r²SCAN gives a triclinic Ba2Ru7O18(010) slab (P-1) (remark: with the H2O split) an adsorption energy of H2O on a metal or metalloid ion of -1.56 eV and an adsorption energy of CO on a metal or metalloid ion less that of H2O of 0.36 eV.
r2SCAN with HSE06 band edges predicts that a film of PtGe on 3C-SiC(001) (remark: this method failed its lab check) has an electron barrier of 0.75 eV and a hole barrier of 1.47 eV.